First-principles data

| Compound | Space group | System | Theory | Electronic specific heat coefficient Cel/T [mJ/(mol K²)] |
|---|---|---|---|---|
| LuRuZn4 | F-43m | - | PBEsol+DMFT | 12.612 |
| (001)-oriented V2Ni3 surface | Cmcm | 4.1 Å slab | PBEsol+DMFT | 37.305 |
| C11b Cr2Al | - | uniaxial [100] strain of -2% | PBEsol+DMFT | 9.351 |
| RhCo6Pd | P-6m2 | - | PBEsol+DMFT | 143.28 |
| Sc4RuCo | P4/mmm | ε_biax = +0.5% in the (001) plane | PBEsol+DMFT | 17.670 |
| Ti3VCo4 | P4/mmm | - | PBEsol+DMFT | 60.208 |
| CsVSe2 | C2/c | - | PBEsol+DMFT | 61.72 |
| MgHfPd2 | Fm-3m | - | PBEsol+DMFT | 5.520 |